Ni2MnAl (I4/mmm) by r2SCAN => principal component of the electric field gradient at the nickel site -2.48 ×10²¹ V/m², asymmetry parameter η of the Ni EFG tensor 0.00, Ni quadrupolar coupling magnitude 9.70 MHz, highest Ni NQR frequency 4.85 MHz, principal component of the electric field gradient at the manganese site 0.08 ×10²¹ V/m², asymmetry parameter η of the Mn EFG tensor 0.00
Bi2RbBr7 (P-1, no. 2) by r2SCAN+rVV10 => principal component of the electric field gradient at the rubidium site 0.73 ×10²¹ V/m², asymmetry parameter η of the Rb EFG tensor 0.77, Rb quadrupolar coupling magnitude 2.37 MHz, highest Rb NQR frequency 1.30 MHz
ZnBaTlBr5 (C2/c, no. 15) by r2SCAN+rVV10 => principal component of the electric field gradient at the zinc site 0.78 ×10²¹ V/m², asymmetry parameter η of the Zn EFG tensor 0.88, Zn quadrupolar coupling magnitude 2.30 MHz, highest Zn NQR frequency 0.619 MHz
TiNb2Ir (Ama2) by r2SCAN => principal component of the electric field gradient at the titanium site 2.29 ×10²¹ V/m², asymmetry parameter η of the Ti EFG tensor 0.05, Ti quadrupolar coupling magnitude 13.7 MHz, highest Ti NQR frequency 2.93 MHz
Ti3WP6O24 (R3, no. 146) by r2SCAN => principal component of the electric field gradient at the tungsten site 2.50 ×10²¹ V/m², asymmetry parameter η of the W EFG tensor 0.00
Li2InVF6 (P1) by r2SCAN+U => principal component of the electric field gradient at the indium site 3.13 ×10²¹ V/m², asymmetry parameter η of the In EFG tensor 0.48, In quadrupolar coupling magnitude 58.5 MHz, highest In NQR frequency 9.56 MHz, principal component of the electric field gradient at the vanadium site -9.52 ×10²¹ V/m², asymmetry parameter η of the V EFG tensor 0.04
Ba2ErInS5 (Cmc21) by r2SCAN+rVV10 => principal component of the electric field gradient at the indium site 11.8 ×10²¹ V/m², asymmetry parameter η of the In EFG tensor 0.78, In quadrupolar coupling magnitude 220 MHz, highest In NQR frequency 34.8 MHz
BiLa4Te3 (I4/mmm, no. 139) by r2SCAN+rVV10 => principal component of the electric field gradient at the bismuth site -1.54 ×10²¹ V/m², asymmetry parameter η of the Bi EFG tensor 0.00, Bi quadrupolar coupling magnitude 15.7 MHz, highest Bi NQR frequency 2.62 MHz
CaBaAsF (P4/nmm, no. 129) by r2SCAN+rVV10 => principal component of the electric field gradient at the barium site 10.4 ×10²¹ V/m², asymmetry parameter η of the Ba EFG tensor 0.00, Ba quadrupolar coupling magnitude 59.6 MHz, highest Ba NQR frequency 29.8 MHz, principal component of the electric field gradient at the calcium site -0.014 ×10²¹ V/m², asymmetry parameter η of the Ca EFG tensor 0.00
Hf3Zr6N (Cmc21) by r2SCAN => principal component of the electric field gradient at the nitrogen site -0.39 ×10²¹ V/m², asymmetry parameter η of the N EFG tensor 0.69, N quadrupolar coupling magnitude 0.192 MHz, highest N NQR frequency 0.177 MHz
Tl2HfSb2O6 (C2/m) by r2SCAN+rVV10 => principal component of the electric field gradient at the antimony site -27.7 ×10²¹ V/m², asymmetry parameter η of the Sb EFG tensor 0.18, Sb quadrupolar coupling magnitude 364 MHz, highest Sb NQR frequency 108 MHz
PdYb (Pnma, no. 62) by r2SCAN => principal component of the electric field gradient at the palladium site 4.66 ×10²¹ V/m², asymmetry parameter η of the Pd EFG tensor 0.28, Pd quadrupolar coupling magnitude 74.4 MHz, highest Pd NQR frequency 22.0 MHz
W2AlCoO8 (P-1, no. 2) by r2SCAN+U => principal component of the electric field gradient at the cobalt site -9.02 ×10²¹ V/m², asymmetry parameter η of the Co EFG tensor 0.82, Co quadrupolar coupling magnitude 91.6 MHz, highest Co NQR frequency 18.2 MHz, principal component of the electric field gradient at the aluminum site -1.52 ×10²¹ V/m², asymmetry parameter η of the Al EFG tensor 0.94
ZnCa2BaS4 (Cmcm, no. 63) by r2SCAN => principal component of the electric field gradient at the barium site 1.05 ×10²¹ V/m², asymmetry parameter η of the Ba EFG tensor 0.44, Ba quadrupolar coupling magnitude 6.01 MHz, highest Ba NQR frequency 3.10 MHz, principal component of the electric field gradient at the calcium site 1.32 ×10²¹ V/m², asymmetry parameter η of the Ca EFG tensor 0.11
WMnNi6 (P4/mmm) by r2SCAN => principal component of the electric field gradient at the tungsten site 2.11 ×10²¹ V/m², asymmetry parameter η of the W EFG tensor 0.00, principal component of the electric field gradient at the manganese site 0.54 ×10²¹ V/m², asymmetry parameter η of the Mn EFG tensor 0.00, Mn quadrupolar coupling magnitude 4.30 MHz, highest Mn NQR frequency 1.29 MHz
Sn2InPd2RhLa3 (Amm2, no. 38) by r2SCAN => principal component of the electric field gradient at the indium site 4.46 ×10²¹ V/m², asymmetry parameter η of the In EFG tensor 0.49, In quadrupolar coupling magnitude 83.3 MHz, highest In NQR frequency 13.6 MHz, principal component of the electric field gradient at the tin site 10.1 ×10²¹ V/m², asymmetry parameter η of the Sn EFG tensor 0.99
Zn3CsF9 (P6/mmm, no. 191) by r2SCAN => principal component of the electric field gradient at the cesium site 5.75 ×10²¹ V/m², asymmetry parameter η of the Cs EFG tensor 0.00, Cs quadrupolar coupling magnitude 0.477 MHz, highest Cs NQR frequency 0.102 MHz, principal component of the electric field gradient at the zinc site 1.51 ×10²¹ V/m², asymmetry parameter η of the Zn EFG tensor 0.50
Pt4SrSi4 (I4/m, no. 87) by r2SCAN => principal component of the electric field gradient at the strontium site 7.73 ×10²¹ V/m², asymmetry parameter η of the Sr EFG tensor 0.00, Sr quadrupolar coupling magnitude 57.0 MHz, highest Sr NQR frequency 9.50 MHz, principal component of the electric field gradient at the silicon site 2.12 ×10²¹ V/m², asymmetry parameter η of the Si EFG tensor 0.19
Mn2NbV3P6O24 (P1, no. 1) by r2SCAN+U => principal component of the electric field gradient at the niobium site 1.57 ×10²¹ V/m², asymmetry parameter η of the Nb EFG tensor 0.85, Nb quadrupolar coupling magnitude 12.1 MHz, highest Nb NQR frequency 1.90 MHz
Mg2In2Ga15 (R-3m) by r2SCAN => principal component of the electric field gradient at the magnesium site 0.68 ×10²¹ V/m², asymmetry parameter η of the Mg EFG tensor 0.00, Mg quadrupolar coupling magnitude 3.28 MHz, highest Mg NQR frequency 0.985 MHz, principal component of the electric field gradient at the indium site 4.03 ×10²¹ V/m², asymmetry parameter η of the In EFG tensor 0.00
SnCrCuS4 (Imma, no. 74) by r2SCAN => principal component of the electric field gradient at the copper site -0.28 ×10²¹ V/m², asymmetry parameter η of the Cu EFG tensor 0.00, Cu quadrupolar coupling magnitude 1.47 MHz, highest Cu NQR frequency 0.737 MHz, principal component of the electric field gradient at the chromium site -0.38 ×10²¹ V/m², asymmetry parameter η of the Cr EFG tensor 0.96
Ni2TiMgSb2 (I-42d, no. 122) by r2SCAN => principal component of the electric field gradient at the magnesium site 0.06 ×10²¹ V/m², asymmetry parameter η of the Mg EFG tensor 0.00, Mg quadrupolar coupling magnitude 0.291 MHz, highest Mg NQR frequency 0.087 MHz, principal component of the electric field gradient at the titanium site -0.30 ×10²¹ V/m², asymmetry parameter η of the Ti EFG tensor 0.00
YSc2Ga2 (P4/mbm) by r2SCAN => principal component of the electric field gradient at the yttrium site 14.9 ×10²¹ V/m², asymmetry parameter η of the Y EFG tensor 0.00, principal component of the electric field gradient at the scandium site -2.51 ×10²¹ V/m², asymmetry parameter η of the Sc EFG tensor 0.05, Sc quadrupolar coupling magnitude 13.3 MHz, highest Sc NQR frequency 2.86 MHz
Zn3Pt2Y (Immm, no. 71) by r2SCAN => principal component of the electric field gradient at the yttrium site 9.56 ×10²¹ V/m², asymmetry parameter η of the Y EFG tensor 0.04
Al2Ni9As (P4/mmm, no. 123) by r2SCAN => principal component of the electric field gradient at the aluminum site -0.08 ×10²¹ V/m², asymmetry parameter η of the Al EFG tensor 0.00, Al quadrupolar coupling magnitude 0.293 MHz, highest Al NQR frequency 0.088 MHz, principal component of the electric field gradient at the arsenic site 3.09 ×10²¹ V/m², asymmetry parameter η of the As EFG tensor 0.00
Ra2NH (P-3m1, no. 164) by r2SCAN+rVV10 => principal component of the electric field gradient at the hydrogen site 0.02 ×10²¹ V/m², asymmetry parameter η of the H EFG tensor 0.00, H quadrupolar coupling magnitude 0.0014 MHz, highest H NQR frequency 0.001 MHz
Li2Cs3I5 (Imm2, no. 44) by r2SCAN+rVV10 => principal component of the electric field gradient at the lithium site 0.037 ×10²¹ V/m², asymmetry parameter η of the Li EFG tensor 0.96, Li quadrupolar coupling magnitude 0.035 MHz, highest Li NQR frequency 0.020 MHz
Sr2Ru2BP2 (C2/m) by r2SCAN => principal component of the electric field gradient at the phosphorus site 2.95 ×10²¹ V/m², asymmetry parameter η of the P EFG tensor 0.18
SrCoIO6 (P312) by r2SCAN => principal component of the electric field gradient at the strontium site -7.94 ×10²¹ V/m², asymmetry parameter η of the Sr EFG tensor 0.00, Sr quadrupolar coupling magnitude 58.5 MHz, highest Sr NQR frequency 9.76 MHz, principal component of the electric field gradient at the cobalt site 0.89 ×10²¹ V/m², asymmetry parameter η of the Co EFG tensor 0.00
AgEuAs (P6_3/mmc, no. 194) by r2SCAN => principal component of the electric field gradient at the europium site 0.46 ×10²¹ V/m², asymmetry parameter η of the Eu EFG tensor 0.00, Eu quadrupolar coupling magnitude 10.1 MHz, highest Eu NQR frequency 3.03 MHz, principal component of the electric field gradient at the silver site 17.0 ×10²¹ V/m², asymmetry parameter η of the Ag EFG tensor 0.00
InCrS3 (P21/m) by r2SCAN+rVV10 => principal component of the electric field gradient at the indium site 21.6 ×10²¹ V/m², asymmetry parameter η of the In EFG tensor 0.39, In quadrupolar coupling magnitude 403 MHz, highest In NQR frequency 66.4 MHz, principal component of the electric field gradient at the chromium site 0.68 ×10²¹ V/m², asymmetry parameter η of the Cr EFG tensor 0.94
La5Al2Sb (I4/mcm) by r2SCAN => principal component of the electric field gradient at the aluminum site -0.58 ×10²¹ V/m², asymmetry parameter η of the Al EFG tensor 0.95, Al quadrupolar coupling magnitude 2.05 MHz, highest Al NQR frequency 0.548 MHz, principal component of the electric field gradient at the antimony site -1.36 ×10²¹ V/m², asymmetry parameter η of the Sb EFG tensor 0.00